Calculated properties

With DFT (r2SCAN), we obtain for Cu₅Pd₆Te in Immm an absorptive part of the interband relative permittivity at 3 eV of 10 and an absorptive part of the interband relative permittivity at 5 eV of 6.0.
Calculations on C₂₀H₁₂CuN₂O₄ in C2/c with hybrid DFT (HSE06) yield a calculated band-gap energy of 3.44 eV.
With HSE06+SOC, we obtain for GeRuSe in Pmn2₁ an intrinsic carrier density at 600 K of 2.9e+15 cm^-3 and an intrinsic carrier density at 900 K of 2.6e+17 cm^-3.
With DFT (r2SCAN), we obtain for Fe4Co5 in I4/mmm a magnetization of 2.36 T and a spin polarization at the Fermi level of -58 %.
Calculations on SnSrBa in Pnma (evaluated at temperature T = 600 K) with DFT (r2SCAN) yield a κL,a of 0.50 W m⁻¹ K⁻¹, a b-direction phonon thermal conductivity kph of 0.57 W m⁻¹ K⁻¹ and a κL,c of 0.60 W m⁻¹ K⁻¹.
With r2SCAN+rVV10, we obtain for NbSe₂ in P6₃/mmc (remark: doubtful: it includes the strain energy of another functional's geometry) a formation energy from the elements of -0.98 eV/atom.
Calculations on C₂₀H₂₂N₂NiO₁₀S₂ in P1̄ with r2SCAN+rVV10 yield a B/G ratio of 2.04, a longitudinal sound velocity of 4.43 km s⁻¹, a vt of 2.41 km s⁻¹, a mean sound speed of 2.69 km s⁻¹, a characteristic Debye temperature Θ of 376 K and a κph,min of 1.1 W m⁻¹ K⁻¹.
Calculations on CuCoP2O7 in P1 with r2SCAN+U yield a formation energy from the elements of -2.00 eV/atom.